Computed values

- AlAsSnSe (P3m1): MACE-MPA-0+D3(BJ) (machine-learned potential) conventional cell volume 108.3 Å³, number of atoms in the cell 4, volume per atom 27.07 Å³
- Ba₂SrWO₆ (#225): r2SCAN+rVV10+SOC unit cell volume 630.9 Å³, number of atoms in the cell 40
- Zn₂STe (#160): PET-OMAD-S (machine-learned potential) unit cell volume (hexagonal axes) 281.8 Å³, number of formula units Z 3
- InGaAlSb₃ (#44): DFT-PBEsol cell volume (Z = 2) 369.2 Å³
- CuTaTe₂ (#11): r2SCAN+rVV10 volume of the unit cell (8 atoms) 176.2 Å³, volume per atom 22.03 Å³
- Mg₂Au₄ZnSn (#166): DFT (r2SCAN) cell volume V (hexagonal axes, 24 atoms) 431.3 Å³
- InGaN2 (Pna21): r2SCAN+rVV10 conventional cell volume 211.4 Å³, number of formula units Z 4
- Sb2O3 (P-421c): MACE-MPA-0 (machine-learned potential) cell volume (Z = 4) 385.4 Å³